Calculated properties

According to PBEsol + spin-orbit coupling, face-centered cubic Pt has a SC transition temperature (mu star = 0.10) of 1.0 K and a SC transition temperature (mu star = 0.16) of 0.23 K. At the DFT (r2SCAN) level, Sc3Se4 (space group C2/m) shows a SC transition temperature (mu star = 0.10) of 0.00 K and a SC transition temperature (mu star = 0.16) of 0.00 K. According to DFT (r2SCAN), CuTe2 (space group Pa-3) has a SC transition temperature (mu star = 0.10) of 2.3 K and a SC transition temperature (mu star = 0.16) of 1.0 K. According to DFT (r2SCAN), Ga4Ti2Zr (space group No. 139) has a SC transition temperature (mu star = 0.10) of 1.1 K and a SC transition temperature (mu star = 0.16) of 0.24 K.